DFT results

1. K2NiF4-type Rb2ZnF4: r2SCAN volume of the unit cell 233.8 Å³, number of formula units Z 2, volume per atom 16.70 Å³
2. Ga2PAs (Ima2): GFN1-xTB (tight binding) cell volume V (32 atoms) 741.7 Å³
3. Hf2V2CN3 (P4/mmm): SevenNet-0 (machine-learned potential) unit cell volume (8 atoms) 84.08 Å³
4. Mn9RuSn2 (P-3m1, #164): r2SCAN unit cell volume (Z = 1) 189.1 Å³